According to DFT (r2SCAN), tetragonal Zn2La2PSbO2 (No. 99) (under uniaxial strain of +3% in the [100] direction, other dimensions fixed) (remark: doubtful) has a lowest Γ-point phonon frequency excluding acoustic modes (imaginary reported as negative) of 34.72 cm⁻¹.
According to r2SCAN+rVV10, Ba11Nb6S28 (P1) has a bulk modulus of 44 GPa.
According to r2SCAN+rVV10 shifted to the HSE06 gap, monoclinic C24H22Cl6N6O4Zn (No. 5) has a threshold energy for direct absorption of 1 per micrometer of 5.22 eV, a theoretical energy difference ΔE (absorption onset minus band gap) of 0.01 eV, a threshold energy for direct absorption of 10 per micrometer of 5.22 eV, a direct absorption coefficient at 589 nm of 0.00 per μm and a photovoltaic efficiency limit of a 0.5 μm film from direct optical transitions of 0.0 %.
At the r2SCAN+rVV10 level, orthorhombic In2Sr3P4 (No. 58) shows a high-frequency edge of the phonon DOS of 332 cm⁻¹, a highest zone-center longitudinal optical phonon frequency of 332 cm⁻¹, an arithmetic mean of the phonon frequencies of 170 cm⁻¹, a first-moment Debye temperature of 327 K, a largest phonon band gap of 18 cm⁻¹ and a ZPVE of 31.7 meV per atom.
At the DFT (r2SCAN) level, MnNiCuZn (F-43m) shows a minimum Mn–Cu interatomic distance of 2.52 angstrom, a minimum Mn–Ni interatomic distance of 2.52 angstrom and a minimum Ni–Zn interatomic distance of 2.52 angstrom.
At the DFT (r2SCAN) level, monoclinic TcBaO4Cl (No. 12) shows a m*h,∥c of 1.1 m_0.
At the DFT (r2SCAN) level, Ni–Nb amorphous alloy (71 at.% Ni and 29 at.% Nb) (remark: a learned potential made the glass) shows a mass density of 9.020 g/cc and an E_form of -0.121 eV atom⁻¹.
According to HSE06 with spin–orbit coupling, electrons in CsCu2Sc3Te6 (C2/m) has a largest ratio of power factor to scattering time at room temperature with a thermopower of at least 100 μV/K in magnitude of 12 ×10¹⁰ W/(m K² s).
According to PET-OMat-S (machine-learned potential), orthorhombic Al5CrV3 (No. 44) has a Debye temperature ΘD from the average sound velocity of 456.7 K.
According to derived from r2SCAN and from the RPA on formation and cohesion (on r2SCAN's orbitals), Ti5CN4 (I4/m) has an unsigned error in the DFT E_form relative to RPA of 0.15 eV atom⁻¹.
At the DFT (r2SCAN) level, rhombohedral Ga5P3Sb2 (No. 160) shows a lowest Γ-point phonon frequency excluding acoustic modes (imaginary reported as negative) of 39.87 cm⁻¹.
According to r2SCAN+rVV10, orthorhombic CuCaBaSb2 (No. 36) has an EFG tensor eigenvalue Vzz for Ba of 6.66 ×10²¹ V/m², a barium electric field gradient (EFG) asymmetry parameter of 0.71, a magnitude of e²qQ/h at the Ba site of 38.0 MHz, a highest Ba NQR frequency of 20.5 MHz, an EFG tensor eigenvalue Vzz for Ca of -0.81 ×10²¹ V/m² and a calcium electric field gradient (EFG) asymmetry parameter of 0.94.